At the r²SCAN with HSE06 band edges level, substitutional Tm on the Ca site in cubic antiperovskite Ca3GeO (No. 221) (at the chemical potential limit most favorable to the defect) (remark: further charges may be stable) shows a formation energy with Fermi level at valence band top (charge +1) of 0.16 eV and a formation energy with Fermi level at valence band top (charge 0) of 0.64 eV.

At the r²SCAN+rVV10 with HSE06 band edges level, the H interstitial in ordered CdSe0.75S0.25 (No. 31) (at the chemical potential limit most favorable to the defect) (remark: further charges may be stable) shows a formation energy with Fermi level at valence band top (charge +1) of 0.44 eV and a formation energy with Fermi level at valence band top (charge -1) of 3.75 eV.

According to r²SCAN with HSE06 band edges, Mg on Cu's site in NdCuS2 (P21/c) (in the growth that favours it most) has a formation energy with Fermi level at valence band top (charge +1) of 0.01 eV and a formation energy with Fermi level at valence band top (charge 0) of 2.06 eV.

At the r²SCAN with HSE06 band edges level, Zr on Dy's site in Dy2O3 (Ia-3) (site 8a at 0 0 0, in the growth that favours it most) (remark: further charges may be stable) shows a formation energy with Fermi level at valence band top (charge +1) of -4.21 eV and a formation energy with Fermi level at valence band top (charge -1) of 6.09 eV.

According to r²SCAN+rVV10 with HSE06 band edges, a missing Sm atom in SmNaSe2 (No. 166) (at the chemical potential limit most favorable to the defect) (remark: further charges may be stable) has a formation energy with Fermi level at valence band top (charge -3) of 5.58 eV.

According to r²SCAN with HSE06 band edges, a missing Ca atom in ordered Sr0.25Ca0.75O (No. 221) (at the chemical potential limit most favorable to the defect) has a formation energy with Fermi level at valence band top (charge +1) of 3.55 eV, a formation energy with Fermi level at valence band top (charge -1) of 3.91 eV and a formation energy with Fermi level at valence band top (charge -2) of 5.07 eV.

At the r²SCAN with HSE06 band edges level, a missing As atom in Ca2BiO6As (No. 36) (at the chemical potential limit most favorable to the defect) (remark: further charges may be stable) shows a formation energy with Fermi level at valence band top (charge -5) of 15.80 eV.

At the r²SCAN+rVV10 with HSE06 band edges level, a missing Au atom in AuYS2 (No. 166) (at the chemical potential limit most favorable to the defect) shows a formation energy with Fermi level at valence band top (charge +1) of 1.90 eV, a formation energy with Fermi level at valence band top (charge 0) of 1.39 eV and a formation energy with Fermi level at valence band top (charge -1) of 1.47 eV.